Simulation summary

When cubic ZnS(111)B/A-type Nd2O3(0001), lattice match 2 is calculated with r²SCAN+rVV10 with HSE06 band edges (remark: 4f levels left out), the valence band offset ΔEv (positive if lower in Nd2O3) is 0.621 eV and the conduction band offset ΔEc (positive if lower in Nd2O3) is -1.25 eV.

We ran r²SCAN+rVV10 with HSE06 band edges on cubic Cs2PtCl6(110)/tetragonal CuInSe2(110) and found that its valence band offset ΔEv (positive if lower in CuInSe2) is -2.09 eV and its conduction band offset ΔEc (positive if lower in CuInSe2) is 0.319 eV.

When P-3m1 Mg3Sb2(0001) on F-43m GaAs(111)B, fit 2 is calculated with r²SCAN+rVV10 with HSE06 band edges, the valence band offset ΔEv (positive if lower in GaAs) is -0.368 eV and the conduction band offset ΔEc (positive if lower in GaAs) is -1.16 eV.

When Fddd Sc2Te3(001) on P42/mnm MgF2(101) is calculated with r²SCAN+rVV10 with HSE06 band edges, the valence band offset ΔEv (positive if lower in MgF2) is 6.42 eV and the conduction band offset ΔEc (positive if lower in MgF2) is -2.89 eV.

When cubic CdSe(110)/cubic Rb2O(110), lattice match 2 is calculated with r²SCAN+rVV10 with HSE06 band edges, the valence band offset ΔEv (positive if lower in Rb2O) is -0.675 eV and the conduction band offset ΔEc (positive if lower in Rb2O) is -2.03 eV.

We ran r²SCAN+rVV10 with HSE06 band edges on hexagonal InGaO3(0001)/A-type Nd2O3(01-11), lattice match 2 (remark: 4f levels left out) and found that its valence band offset ΔEv (positive if lower in Nd2O3) is -1.62 eV and its conduction band offset ΔEc (positive if lower in Nd2O3) is -3.59 eV.

When cubic Cs2PbCl6(111)/trigonal SrMg2As2(0001) is calculated with r²SCAN+rVV10 with HSE06 band edges, the valence band offset ΔEv (positive if lower in SrMg2As2) is -1.25 eV and the conduction band offset ΔEc (positive if lower in SrMg2As2) is -0.69 eV.

When trigonal Sm2O2S(0001)/cubic GaAs(111)A, lattice match 2 is calculated with r²SCAN+rVV10 with HSE06 band edges (remark: 4f levels left out), the valence band offset ΔEv (positive if lower in GaAs) is -2.33 eV and the conduction band offset ΔEc (positive if lower in GaAs) is 0.294 eV.

We ran DFT-HSE06 on zinc-blende AlSb(110)/cubic InAs(110) and found that its valence band offset ΔEv (positive if lower in InAs) is 0.29 eV. In experiments on the interface of AlSb with InAs, the valence band offset is 0.13 eV (AlSb's edge is the higher, (001) face).

We ran r²SCAN+rVV10 with HSE06 band edges on pyrochlore Ca2Ta2O7(110)/cubic InAs(110) and found that its valence band offset ΔEv (positive if lower in InAs) is -2.35 eV and its conduction band offset ΔEc (positive if lower in InAs) is 1.07 eV.

We ran r²SCAN+rVV10 with HSE06 band edges on rhombohedral CuRhO2(01-12)/tetragonal Cu2ZnSiTe4(001) and found that its valence band offset ΔEv (positive if lower in Cu2ZnSiTe4) is -0.68 eV and its conduction band offset ΔEc (positive if lower in Cu2ZnSiTe4) is 0.74 eV.

We ran r²SCAN+rVV10 with HSE06 band edges on Pm-3m KMgF3(100) on Fd-3m Ge(100), fit 4 and found that its valence band offset ΔEv (positive if lower in Ge) is -5.51 eV and its conduction band offset ΔEc (positive if lower in Ge) is 3.62 eV.